First-principles data

CdHgSe3TeZn2 (Cm), ordering with Cm symmetry, 50% of pairs unlike
functional: r2SCAN meta-GGA
total energy with respect to the Cm configuration with 67% unlike-atom pairs: 7.621 meV per atom

LiF (100)/KMgF3 (100) interface
functional: r²SCAN+rVV10
work of separation: 1.12 J/m2
d_min (film–substrate): 2.02 angstrom
interface dipole: -0.0701 eV

Nd5P12Ru19 (P-62m)
functional: r2SCAN meta-GGA
formation energy: -0.90 eV atom⁻¹

P2S3Sb2 (R-3m)
functional: rVV10
remark: without LO-TO splitting
ω_max(Γ): 408 cm⁻¹